Simulation summary

r2SCAN+rVV10 run on Rb3TbSc2Se6 [C2/m, No. 12] finished: electron density-of-states effective mass = 1.6 m0, conduction-band effective DOS at room temperature = 5e+19 cm⁻³, spacing of the two lowest CBs = 0.22 eV, mh* = 0.66 m0, mdh* = 1.3 m0, 300 K effective density of valence-band states NV = 3.8e+19 cm⁻³
r2SCAN meta-GGA run on Na6WO6 [R-3, No. 148] finished: electron density-of-states effective mass = 2.4 m0, conduction-band effective DOS at room temperature = 9.3e+19 cm⁻³, spacing of the two lowest CBs = 0.59 eV, mh* = 17 m0, mdh* = 29 m0, 300 K effective density of valence-band states NV = 3.9e+21 cm⁻³
r2SCAN meta-GGA run on Na14Mg2O9 [P-3, No. 147] finished: electron density-of-states effective mass = 0.39 m0, conduction-band effective DOS at room temperature = 6e+18 cm⁻³, spacing of the two lowest CBs = 1.83 eV, mh* = 30 m0, mdh* = 23 m0, 300 K effective density of valence-band states NV = 2.7e+21 cm⁻³
r2SCAN+U+rVV10 run on ScCrBr6 [P-31c, No. 163] finished: electron density-of-states effective mass = 18 m0, conduction-band effective DOS at room temperature = 2e+21 cm⁻³, energy of the next same-spin conduction band above the lowest conduction band = 0.00 eV, mh* = 7.2 m0, mdh* = 9.7 m0, 300 K effective density of valence-band states NV = 7.5e+20 cm⁻³
r2SCAN+rVV10 run on K2Li2PaSe4 [C2/m, No. 12] finished: electron density-of-states effective mass = 10 m0, conduction-band effective DOS at room temperature = 7.9e+20 cm⁻³, energy of the next same-spin conduction band above the lowest conduction band = 0.13 eV, mdh* = 25 m0, 300 K effective density of valence-band states NV = 3.1e+21 cm⁻³, energy separation to the next valence band of the same spin = 1.68 eV
r2SCAN meta-GGA run on KV3O6(SeO3)2 [P63, No. 173] finished: electron density-of-states effective mass = 15 m0, conduction-band effective DOS at room temperature = 1.5e+21 cm⁻³, spacing of the two lowest CBs = 0.00 eV, mh* = 4.7 m0, mdh* = 14 m0, 300 K effective density of valence-band states NV = 1.3e+21 cm⁻³
r2SCAN+U run on BaV(PO4)2 [P-1, No. 2] finished: electron density-of-states effective mass = 4.8 m0, conduction-band effective DOS at room temperature = 2.6e+20 cm⁻³, energy of the next same-spin conduction band above the lowest conduction band = 0.00 eV, energy offset to the CBM of the other spin channel = 0.80 eV, mh* = 5.2 m0, mdh* = 4.6 m0
r2SCAN+rVV10 run on Bi2CuScSe5 [Cmc21, No. 36] finished: electron density-of-states effective mass = 0.27 m0, conduction-band effective DOS at room temperature = 3.4e+18 cm⁻³, spacing of the two lowest CBs = 0.43 eV, mh* = 0.96 m0, mdh* = 1.6 m0, 300 K effective density of valence-band states NV = 4.9e+19 cm⁻³
r2SCAN meta-GGA run on ZnTaNbO6 [P-31c, No. 163] finished: electron density-of-states effective mass = 2.0 m0, conduction-band effective DOS at room temperature = 7.2e+19 cm⁻³, spacing of the two lowest CBs = 0.22 eV, mh* = 2.0 m0, mdh* = 11 m0, 300 K effective density of valence-band states NV = 8.7e+20 cm⁻³
r2SCAN+U+rVV10 run on Na4AgVCl8 [Cmmm] finished: electron density-of-states effective mass = 10 m0, conduction-band effective DOS at room temperature = 7.9e+20 cm⁻³, energy of the next same-spin conduction band above the lowest conduction band = 1.20 eV, mh* = 2.5 m0, mdh* = 5.7 m0, 300 K effective density of valence-band states NV = 3.4e+20 cm⁻³
r2SCAN+rVV10 run on C14H20O3 [P-1, No. 2] finished: electron density-of-states effective mass = 4.1 m0, conduction-band effective DOS at room temperature = 2.1e+20 cm⁻³, spacing of the two lowest CBs = 0.26 eV, mh* = 14 m0, mdh* = 9.3 m0, 300 K effective density of valence-band states NV = 7.1e+20 cm⁻³
r2SCAN meta-GGA run on defect chalcopyrite manganese gallium selenide finished: electron density-of-states effective mass = 0.37 m0, conduction-band effective DOS at room temperature = 5.8e+18 cm⁻³, energy of the next same-spin conduction band above the lowest conduction band = 0.40 eV, mh* = 1.7 m0, mdh* = 2.6 m0, 300 K effective density of valence-band states NV = 1e+20 cm⁻³
r2SCAN meta-GGA run on Fr2AgF8 [I4/mmm, No. 139] finished: electron density-of-states effective mass = 16 m0, conduction-band effective DOS at room temperature = 1.6e+21 cm⁻³, energy of the next same-spin conduction band above the lowest conduction band = 0.06 eV, mh* = 14 m0, mdh* = 19 m0, 300 K effective density of valence-band states NV = 2e+21 cm⁻³
r2SCAN+rVV10 run on RbZrS2F [P21/m, No. 11] finished: electron density-of-states effective mass = 3.1 m0, conduction-band effective DOS at room temperature = 1.4e+20 cm⁻³, spacing of the two lowest CBs = 0.27 eV, mh* = 0.71 m0, mdh* = 2.7 m0, 300 K effective density of valence-band states NV = 1.1e+20 cm⁻³
r2SCAN+U+rVV10 run on CsFe2PuCl8 [C2, No. 5] finished: electron density-of-states effective mass = 13 m0, conduction-band effective DOS at room temperature = 1.2e+21 cm⁻³, energy of the next same-spin conduction band above the lowest conduction band = 0.01 eV, energy offset to the CBM of the other spin channel = 1.66 eV, mdh* = 22 m0, 300 K effective density of valence-band states NV = 2.5e+21 cm⁻³
r2SCAN+rVV10 run on Sr2ZrTe4 [Pbam, No. 55] finished: electron density-of-states effective mass = 1.2 m0, conduction-band effective DOS at room temperature = 3.2e+19 cm⁻³, spacing of the two lowest CBs = 0.00 eV, mh* = 0.48 m0, mdh* = 0.46 m0, 300 K effective density of valence-band states NV = 7.8e+18 cm⁻³
r2SCAN+U+rVV10 run on manganese tetrafluoride [Pnma, No. 62] finished: electron density-of-states effective mass = 5.9 m0, conduction-band effective DOS at room temperature = 3.6e+20 cm⁻³, energy of the next same-spin conduction band above the lowest conduction band = 0.00 eV, mh* = 19 m0, mdh* = 24 m0, 300 K effective density of valence-band states NV = 2.9e+21 cm⁻³
r2SCAN+U+rVV10 run on (NH4)2CrCl5·H2O [Pnma, No. 62] finished: electron density-of-states effective mass = 3.4 m0, conduction-band effective DOS at room temperature = 1.5e+20 cm⁻³, energy of the next same-spin conduction band above the lowest conduction band = 0.00 eV, mh* = 4.5 m0, mdh* = 5.2 m0, 300 K effective density of valence-band states NV = 3e+20 cm⁻³
r2SCAN meta-GGA run on SrPdPtO6 [P312, No. 149] finished: electron density-of-states effective mass = 6.9 m0, conduction-band effective DOS at room temperature = 4.5e+20 cm⁻³, energy of the next same-spin conduction band above the lowest conduction band = 0.00 eV, mh* = 7.4 m0, mdh* = 10 m0, 300 K effective density of valence-band states NV = 8.2e+20 cm⁻³
r2SCAN meta-GGA run on SrSiN2 [Pna21] finished: electron density-of-states effective mass = 4.3 m0, conduction-band effective DOS at room temperature = 2.3e+20 cm⁻³, spacing of the two lowest CBs = 0.18 eV, mh* = 1.5 m0, mdh* = 1.8 m0, 300 K effective density of valence-band states NV = 6.1e+19 cm⁻³
r2SCAN meta-GGA run on CsTh2(PO4)3 [C2/c, No. 15] finished: electron density-of-states effective mass = 20 m0, conduction-band effective DOS at room temperature = 2.3e+21 cm⁻³, spacing of the two lowest CBs = 0.00 eV, mh* = 4.4 m0, mdh* = 5.4 m0, 300 K effective density of valence-band states NV = 3.2e+20 cm⁻³
r2SCAN+U run on Mg14FeCrO16 [Pmmm, No. 47] finished: electron density-of-states effective mass = 15 m0, conduction-band effective DOS at room temperature = 1.4e+21 cm⁻³, energy of the next same-spin conduction band above the lowest conduction band = 0.01 eV, mh* = 13 m0, mdh* = 11 m0, 300 K effective density of valence-band states NV = 9.2e+20 cm⁻³
r2SCAN+U run on Na4GaCr3O8 [R-3m] finished: electron density-of-states effective mass = 2.0 m0, conduction-band effective DOS at room temperature = 6.8e+19 cm⁻³, energy of the next same-spin conduction band above the lowest conduction band = 0.08 eV, mh* = 5.4 m0, mdh* = 6.6 m0, 300 K effective density of valence-band states NV = 4.3e+20 cm⁻³
r2SCAN+rVV10 run on C5H11Cl2N3 [P21, No. 4] finished: electron density-of-states effective mass = 5.3 m0, conduction-band effective DOS at room temperature = 3.1e+20 cm⁻³, spacing of the two lowest CBs = 0.00 eV, mh* = 9.0 m0, mdh* = 13 m0, 300 K effective density of valence-band states NV = 1.2e+21 cm⁻³
r2SCAN+rVV10 run on RaLa2ZnS5 [I4/mcm, No. 140] finished: electron density-of-states effective mass = 0.59 m0, conduction-band effective DOS at room temperature = 1.1e+19 cm⁻³, spacing of the two lowest CBs = 0.87 eV, mh* = 0.84 m0, mdh* = 1.6 m0, 300 K effective density of valence-band states NV = 5.1e+19 cm⁻³
r2SCAN+U run on Mo2P4O15 [P21, No. 4] finished: electron density-of-states effective mass = 16 m0, conduction-band effective DOS at room temperature = 1.6e+21 cm⁻³, energy of the next same-spin conduction band above the lowest conduction band = 0.01 eV, mdh* = 20 m0, 300 K effective density of valence-band states NV = 2.2e+21 cm⁻³, energy separation to the next valence band of the same spin = 0.10 eV
r2SCAN+rVV10 run on Tl2CaSnCl6 [R3, No. 146] finished: electron density-of-states effective mass = 1.3 m0, conduction-band effective DOS at room temperature = 3.8e+19 cm⁻³, spacing of the two lowest CBs = 0.53 eV, mh* = 2.3 m0, mdh* = 2.0 m0, 300 K effective density of valence-band states NV = 7.2e+19 cm⁻³
r2SCAN+rVV10 run on C10H12Br4CoN2 [P-1, No. 2] finished: electron density-of-states effective mass = 8.2 m0, conduction-band effective DOS at room temperature = 5.9e+20 cm⁻³, energy of the next same-spin conduction band above the lowest conduction band = 0.01 eV, energy offset to the CBM of the other spin channel = 0.03 eV, mdh* = 16 m0, 300 K effective density of valence-band states NV = 1.6e+21 cm⁻³
r2SCAN+rVV10 run on Cs2AuBr [P4/mmm, No. 123] finished: electron density-of-states effective mass = 0.49 m0, conduction-band effective DOS at room temperature = 8.5e+18 cm⁻³, spacing of the two lowest CBs = 1.50 eV, mh* = 0.65 m0, mdh* = 0.60 m0, 300 K effective density of valence-band states NV = 1.2e+19 cm⁻³
r2SCAN+rVV10 run on YScH2Br4 [P-6m2, No. 187] finished: electron density-of-states effective mass = 14 m0, conduction-band effective DOS at room temperature = 1.3e+21 cm⁻³, spacing of the two lowest CBs = 0.00 eV, mh* = 2.2 m0, mdh* = 3.0 m0, 300 K effective density of valence-band states NV = 1.3e+20 cm⁻³
r2SCAN meta-GGA run on Cs4OsO6 [R-3c, No. 167] finished: electron density-of-states effective mass = 6.3 m0, conduction-band effective DOS at room temperature = 4e+20 cm⁻³, spacing of the two lowest CBs = 0.00 eV, mh* = 9.8 m0, mdh* = 14 m0, 300 K effective density of valence-band states NV = 1.3e+21 cm⁻³
r2SCAN meta-GGA run on Ca3C3Cl2 [Cmcm, No. 63] finished: electron density-of-states effective mass = 0.89 m0, conduction-band effective DOS at room temperature = 2.1e+19 cm⁻³, spacing of the two lowest CBs = 0.48 eV, mh* = 1.7 m0, mdh* = 2.3 m0, 300 K effective density of valence-band states NV = 8.8e+19 cm⁻³